First-principles data

- PrAu2Si2 (I4/mmm, #139): DFT-r2SCAN density 10.22 g/cm³, energy above competing phases -31 meV/atom, states at Fermi level 0.23 per eV per atom
- GeOs<sub>2</sub>AsS<sub>2</sub> (Cm): DFT-r2SCAN density 10.02 g/cm³, cohesive energy 5.15 eV/atom